Crystal & Symmetry & Method & Result \\
\hline
MoPAs & Cmc2_1, orthorhombic & PET-MAD-S 1.6 (machine-learned potential) & cell volume (12 atoms) 192.5 Å³ \\
Ti2Zr3HfN6 & P-3m1, trigonal & r2SCAN meta-GGA & cell volume (Z = 1) 133.7 Å³ \\
LaAlPAs & Cm & DFT (PBEsol) & cell volume 404.9 Å³; number of atoms in the cell 16 \\
HgZn2Au2Y2 & C2/m, monoclinic & HSE12 & cell volume (Z = 2) 290.4 Å³; volume per atom 20.74 Å³ \\
AuPd2Ba4 & R-3m, rhombohedral & DFT (PBEsol) & cell volume (hexagonal axes) 668.3 Å³; number of formula units Z 3 \\
In2Ga2BAs5 & R3m & GFN1-xTB (tight binding) & cell volume (hexagonal axes) 680.1 Å³; number of formula units Z 3 \\
Ba5Sr2O9 & I4/mmm, tetragonal & r2SCAN meta-GGA & cell volume (32 atoms) 602.2 Å³ \\
PbFCl-type CaClF & - & r2SCAN meta-GGA & cell volume 102.5 Å³; number of atoms in the cell 6 \\
Sn4GeTe5 & I4, tetragonal & DFT (PBEsol) & cell volume 604.1 Å³; number of formula units Z 2 \\
TaNiGe & P4/nmm & MACE-MPA-0 (machine-learned potential) & cell volume (Z = 2) 94.29 Å³; volume per atom 15.71 Å³ \\
TiNF & F-43m, cubic & DFT (PBEsol) & cell volume (12 atoms) 115.8 Å³ \\
NbC & P-6m2, hexagonal & WC & cell volume 22.83 Å³; number of formula units Z 1; volume per atom 11.41 Å³ \\
PtHfSi & F-43m, cubic & DFT (PBEsol) & cell volume 219.9 Å³; number of formula units Z 4 \\
Fe3Co3Ni & I4mm & EAM (force field) & cell volume (14 atoms) 158.7 Å³; volume per atom 11.34 Å³ \\
Ga2AgNaTe4 & I-42m, tetragonal & MACE-MPA-0 (machine-learned potential) & cell volume 537.8 Å³; number of atoms in the cell 16 \\
InHg2CuSe4 & I-4, tetragonal & r2SCAN meta-GGA & cell volume 431.1 Å³; number of atoms in the cell 16; volume per atom 26.94 Å³ \\
Ag2Se & Pnma, orthorhombic & r2SCAN+rVV10 & cell volume 239.3 Å³; number of atoms in the cell 12 \\
NbMoO2F4 & Imm2 & r2SCAN+U & cell volume 260.5 Å³; number of formula units Z 2; volume per atom 16.28 Å³ \\
CuIr4Y2Si3 & P-4m2, tetragonal & r2SCAN meta-GGA & cell volume 165.7 Å³; number of formula units Z 1; volume per atom 16.57 Å³ \\
MoAg2O4 & Fd-3m, cubic & vdW-DF3-opt2 & cell volume 803.6 Å³; number of atoms in the cell 56; volume per atom 14.35 Å³ \\
TiZrGe & P4/nmm & MS0 & cell volume (6 atoms) 109.6 Å³ \\
Hg5S3SeTe & Imm2, orthorhombic & rSCAN & cell volume (20 atoms) 572.0 Å³ \\
RhFeBa3O6 & R-3c, rhombohedral & r2SCAN+U & cell volume (hexagonal axes, Z = 6) 992.6 Å³; volume per atom 15.04 Å³ \\
ZnAg & Fd-3m & DFT (PBEsol) & cell volume 492.6 Å³; number of atoms in the cell 32 \\
InPO4 & Cmmm, orthorhombic & MACE-MPA-0+D3(BJ) (machine-learned potential) & cell volume 121.3 Å³; number of formula units Z 2 \\
Pt8Nb3Ta & Immm, orthorhombic & SevenNet-l3i5 (machine-learned potential) & cell volume 398.5 Å³; number of formula units Z 2 \\
AlTa3C2 MAX phase & - & revPBE & cell volume (12 atoms) 161.8 Å³ \\
FeCuLiO4 & Imma, orthorhombic & r2SCAN meta-GGA & cell volume (28 atoms) 286.7 Å³; volume per atom 10.24 Å³ \\
Al3GaInP5 & R3m, rhombohedral & r2SCAN meta-GGA & cell volume (hexagonal axes) 642.8 Å³; number of atoms in the cell 30; volume per atom 21.43 Å³ \\
Sc2AsSb & R-3m, rhombohedral & DFT (PBEsol) & cell volume (hexagonal axes) 264.9 Å³; number of atoms in the cell 12 \\
Al2NiRu & P4/mmm, tetragonal & DFT (PBEsol) & cell volume (Z = 1) 50.11 Å³ \\
KAs & Cmcm, orthorhombic & DFT (PBEsol) & cell volume (Z = 4) 249.0 Å³; volume per atom 31.12 Å³ \\